Simulation summary

AM05 run on triclinic C₄CsN₃ [P-1, No. 2] finished: unit-cell volume = 402.2 Å³, number of formula units Z = 2, volume per atom = 25.14 Å³
r2SCAN meta-GGA run on NiCuSb2 [P-3m1] finished: unit cell volume = 73.04 Å³, number of atoms in the cell = 4
PBE+U run on hexagonal europium rhodium silicide (EuRh₆Si₄) [P-6m2, No. 187] finished: unit cell volume = 164.2 Å³, number of atoms in the cell = 11
WC run on hexagonal calcium vanadium boride (CaVB₄) [P6/mmm, No. 191] finished: unit cell volume = 56.84 Å³, number of atoms in the cell = 6